Rh (100) with a ZnGa$_2$O$_4$ (100) overlayer by r²SCAN+rVV10 (remark: carriers leaked into the film; an idealized interface; this method failed its lab check) → inverse interface capacitance with frozen ions -0.9 m²/F, added equivalent oxide thickness with frozen ions -0.3 Å